Simulation summary

Crystal & Space group & Theory & Remark & −ΔE$_{rxn}$ for O$_2$ uptake [eV per molecule] \\
\hline
monoclinic Ba$_2$Sb$_2$Te$_5$ & P2$_1$ & HSEsol & the crystal is unstable & 5.06 \\